At the r2SCAN level, FeNi5Pd6 [P2/m] shows a distance to the convex hull of 62 meV atom⁻¹, a cohesive energy (E_coh) of 4.39 eV atom⁻¹, a N(EF) of 0.97 per eV per atom, an unenhanced Sommerfeld coefficient γ of 27.4 mJ/(mol K²) and a volumetric mass density of 10.47 g/cm^3.

According to r2SCAN, Y2NiAu3Ga4 [P-4m2] has a distance to the convex hull of 64 meV atom⁻¹, a cohesive energy (E_coh) of 4.09 eV atom⁻¹, a N(EF) of 0.50 per eV per atom, an unenhanced Sommerfeld coefficient γ of 11.7 mJ/(mol K²), a volumetric mass density of 9.81 g/cm^3 and a formation enthalpy with spin-orbit coupling of -0.665 eV atom⁻¹.

At the r2SCAN+rVV10 level, tetragonal La5PtSe4 [#139] shows a distance to the convex hull of 26 meV atom⁻¹, a cohesive energy (E_coh) of 5.85 eV atom⁻¹, a N(EF) of 0.58 per eV per atom, an unenhanced Sommerfeld coefficient γ of 13.7 mJ/(mol K²), a volumetric mass density of 7.14 g/cm^3 and a formation enthalpy with spin-orbit coupling of -2.032 eV atom⁻¹.

According to r2SCAN, Ga2AsSb [R-3m] has a lowest q = 0 optical phonon frequency ν_opt (minus sign if imaginary) of 72.59 cm-1, a mean linear thermal expansivity at 300 K of 22.06 ppm/K, a linear thermal expansion coefficient perpendicular to the c axis at 300 K of 17.62 ppm/K, a linear thermal expansivity along c at 300 K of 30.94 ppm/K, a macroscopic Grüneisen parameter at 300 K of 2.407 and a Cp (300 K) of 103.44 J/(mol K).

At the r2SCAN+rVV10 level, tetragonal BaAg2BiSb [#129] shows a distance to the convex hull of 0.0 meV atom⁻¹, a cohesive energy (E_coh) of 3.34 eV atom⁻¹, a N(EF) of 0.27 per eV per atom, an unenhanced Sommerfeld coefficient γ of 3.20 mJ/(mol K²), a volumetric mass density of 8.19 g/cm^3 and a formation enthalpy with spin-orbit coupling of -0.546 eV atom⁻¹.

At the r2SCAN level, tetragonal Fe2CoZn [#123] shows a distance to the convex hull of 88 meV atom⁻¹, a cohesive energy (E_coh) of 3.93 eV atom⁻¹, a N(EF) of 0.42 per eV per atom, an unenhanced Sommerfeld coefficient γ of 4.00 mJ/(mol K²) and a volumetric mass density of 8.27 g/cm^3.

According to r2SCAN, CuSn with 3/10 substitution of Cu atoms by Fe and 5/10 substitution of Sn atoms by In (remark: it fails the test of stability) has a volume change on formation from the elements of -2.57 %, a ΔHf of 0.0597 eV/atom and an energy with respect to the most stable combination of other phases of 0.091 eV/atom.

According to PBEsol+DMFT, tetragonal Ti6IrCo [#139] has a Sommerfeld constant of 36.032 mJ/(mol K²).

At the r2SCAN level, tetragonal CoPd6Zn [#123] shows a distance to the convex hull of 35 meV atom⁻¹, a cohesive energy (E_coh) of 4.01 eV atom⁻¹, a N(EF) of 0.97 per eV per atom, an unenhanced Sommerfeld coefficient γ of 18.32 mJ/(mol K²) and a volumetric mass density of 11.03 g/cm^3.

At the r2SCAN level, orthorhombic Sc5Ir2Au2 [#64] shows a distance to the convex hull of 68 meV atom⁻¹, a cohesive energy (E_coh) of 5.44 eV atom⁻¹, a N(EF) of 0.67 per eV per atom, an unenhanced Sommerfeld coefficient γ of 14.31 mJ/(mol K²), a volumetric mass density of 9.34 g/cm^3 and a formation enthalpy with spin-orbit coupling of -0.873 eV atom⁻¹.

According to r2SCAN, shandite-type Ni3Tl2S2 has a distance to the convex hull of 0.0 meV atom⁻¹, a cohesive energy (E_coh) of 3.77 eV atom⁻¹, a N(EF) of 0.55 per eV per atom, an unenhanced Sommerfeld coefficient γ of 9.03 mJ/(mol K²), a volumetric mass density of 8.93 g/cm^3 and a formation enthalpy with spin-orbit coupling of -0.337 eV atom⁻¹.

At the r2SCAN level, Ca2MgS3 [P-3m1] shows an entropy (298.15 K) of 162.18 J/(mol K).

At the PBEsol+DMFT level, Fe2PtAl3 [P4/mmm] shows a Sommerfeld constant of 18.492 mJ/(mol K²).

According to PBEsol+DMFT, 1T''-VTe2 [#12] (biaxially strained by -1% in the (010) plane) has a Sommerfeld constant of 8.805 mJ/(mol K²).

At the PBEsol+DMFT level, monoclinic TiTa2C3 [#12] shows a Sommerfeld constant of 4.410 mJ/(mol K²).

At the r2SCAN level, hexagonal Er3BeCrS7 [#173] shows a 50 K vibrational entropy of 34 J/(mol K), a 100 K vibrational entropy of 104 J/(mol K), a 200 K vibrational entropy of 238 J/(mol K), a 298 K vibrational entropy of 337 J/(mol K), a 600 K vibrational entropy of 533 J/(mol K) and a 1000 K vibrational entropy of 683 J/(mol K).

At the r2SCAN+U level, CoFeTa4O12 [Cmmm] shows a CV,m at 50 K of 54 J/(mol K), a CV,m at 100 K of 142 J/(mol K), a CV,m at 200 K of 272 J/(mol K), a CV,m at 298 K of 342 J/(mol K), a CV,m at 600 K of 416 J/(mol K) and a CV,m at 1000 K of 436 J/(mol K).

According to r2SCAN, SrMg5P4 [P-3m1] has a lowest q = 0 optical phonon frequency ν_opt (minus sign if imaginary) of 87.15 cm-1, a mean linear thermal expansivity at 300 K of 14.53 ppm/K, a macroscopic Grüneisen parameter at 300 K of 1.551, a Cp (300 K) of 228.1 J/(mol K) and an entropy (298.15 K) of 268.8 J/(mol K).

At the r2SCAN level, monoclinic Ag2PbO2 [#15] shows a CV,m at 50 K of 49.0 J/(mol K), a CV,m at 100 K of 72.0 J/(mol K), a CV,m at 200 K of 98.0 J/(mol K), a CV,m at 298 K of 110.0 J/(mol K), a CV,m at 600 K of 120.5 J/(mol K) and a CV,m at 1000 K of 123.0 J/(mol K).

According to r2SCAN, monoclinic CrPd4Au [#12] has a distance to the convex hull of 22 meV atom⁻¹, a cohesive energy (E_coh) of 4.01 eV atom⁻¹, a N(EF) of 0.95 per eV per atom, an unenhanced Sommerfeld coefficient γ of 13.44 mJ/(mol K²), a volumetric mass density of 12.24 g/cm^3 and a formation enthalpy with spin-orbit coupling of -0.128 eV atom⁻¹.

According to PBEsol+DMFT, the (10-10) surface of V2CrB6 [P6/mmm] (4.4 Å film) has a Sommerfeld constant of 7.245 mJ/(mol K²).

At the r2SCAN level, monoclinic Co4Al5Si [#12] shows a distance to the convex hull of 99 meV atom⁻¹, a cohesive energy (E_coh) of 4.54 eV atom⁻¹, a N(EF) of 0.54 per eV per atom, an unenhanced Sommerfeld coefficient γ of 12.7 mJ/(mol K²) and a volumetric mass density of 5.09 g/cm^3.

According to r2SCAN+rVV10, layered double perovskite Cs4CdSb2Cl12 has a 50 K vibrational entropy of 196 J/(mol K), a 100 K vibrational entropy of 418 J/(mol K), a 200 K vibrational entropy of 703 J/(mol K), a 298 K vibrational entropy of 884 J/(mol K), a 600 K vibrational entropy of 1208 J/(mol K) and a 1000 K vibrational entropy of 1450 J/(mol K).

At the r2SCAN level, Ni59Zr34Cu7 amorphous alloy (at.%) (remark: a learned potential made the glass) shows a N(EF) of 0.70 per eV per atom and a γ_band of 1.9 ×10⁻⁴ k_B/K per atom.

According to r2SCAN, orthorhombic UPt [#63] has a distance to the convex hull of 0.0 meV atom⁻¹, a cohesive energy (E_coh) of 6.42 eV atom⁻¹, a N(EF) of 1.18 per eV per atom, an unenhanced Sommerfeld coefficient γ of 5.54 mJ/(mol K²), a volumetric mass density of 15.7 g/cm^3 and a formation enthalpy with spin-orbit coupling of -0.844 eV atom⁻¹. In the lab, UPt (phase not stated) shows a Sommerfeld coefficient of 110 mJ/(mol K²) (polycrystal, fit below 10 K with spin-wave term, specific heat).

At the r2SCAN level, tetragonal NaAg2F4 [#141] shows a distance to the convex hull of 54 meV atom⁻¹, a cohesive energy (E_coh) of 3.18 eV atom⁻¹, a N(EF) of 0.21 per eV per atom, an unenhanced Sommerfeld coefficient γ of 3.50 mJ/(mol K²) and a volumetric mass density of 5.15 g/cm^3.

At the PBEsol level, tetragonal Cd2HgZnS4 [#115] shows a lowest q = 0 optical phonon frequency ν_opt (minus sign if imaginary) of 26.70 cm-1, a mean linear thermal expansivity at 300 K of 4.170 ppm/K, a macroscopic Grüneisen parameter at 300 K of 0.498, a Cp (300 K) of 185.12 J/(mol K) and an entropy (298.15 K) of 292.24 J/(mol K).

At the r2SCAN level, monoclinic V8Ga2P [#12] shows a distance to the convex hull of 105 meV atom⁻¹, a cohesive energy (E_coh) of 4.56 eV atom⁻¹, a N(EF) of 0.72 per eV per atom, an unenhanced Sommerfeld coefficient γ of 18.6 mJ/(mol K²) and a volumetric mass density of 6.59 g/cm^3.

According to r2SCAN, tetragonal TaPd4Pt4 [#139] has a distance to the convex hull of 0.0 meV atom⁻¹, a cohesive energy (E_coh) of 5.63 eV atom⁻¹, a N(EF) of 0.93 per eV per atom, an unenhanced Sommerfeld coefficient γ of 19.80 mJ/(mol K²), a volumetric mass density of 16.78 g/cm^3 and a formation enthalpy with spin-orbit coupling of -0.391 eV atom⁻¹.

According to PBEsol+DMFT, Cr3Si-type Nb3Si (biaxially strained by +1% in the (001) plane) has a Sommerfeld constant of 14.600 mJ/(mol K²). As measured, unstrained Nb3Si (A15, Pm-3n) has a Sommerfeld coefficient of 24 mJ/(mol K²).

At the a learned potential, harmonic, on a structure that the potential relaxed and DFT didn't level, defect chalcopyrite CdGa2S4 [#82] shows a first phononic band gap edge ratio from a machine-learned interatomic potential (upper/lower, 1 when there is no gap) of 1.25, a ZPE (MLIP) of 41.5 meV atom⁻¹ and a S_vib (298 K, MLIP) of 206.5 J/(mol K). As measured, it has a standard entropy of 226.1 J/(mol K) (298 K, heat capacity integration).

According to r2SCAN, cubic Nb15Rh [#221] has a distance to the convex hull of 0.0 meV atom⁻¹, a cohesive energy (E_coh) of 6.46 eV atom⁻¹, a N(EF) of 1.04 per eV per atom, an unenhanced Sommerfeld coefficient γ of 39.4 mJ/(mol K²) and a volumetric mass density of 8.79 g/cm^3.